{"formula": "CrSnF4", "sg": "C2/c, #15", "xc": "r²SCAN + SOC", "MAE density [MJ/m³]": 0.73, "E_MAE [meV per magnetic atom]": 0.40, "magnetocrystalline anisotropy field μ₀H_A [T]": 3.4, "hardness parameter κ": 1.80, "upper bound on (BH)_max [kJ/m³]": 56, "spin magnetisation [T]": 0.53}